Formula & Space group & Functional & Result \\
\hline
TiFeZn & I4mm & r2SCAN + spin-orbit coupling & orbital contribution to the Ti magnetic moment with spins oriented along the c axis -0.019 Bohr magnetons \\
Mn2NiPtSb2 & R3m & r2SCAN + spin-orbit coupling & orbital contribution to the Ni magnetic moment with spins oriented along the c axis 0.014 Bohr magnetons; orbital moment of Ni for a-axis magnetisation 0.007 Bohr magnetons \\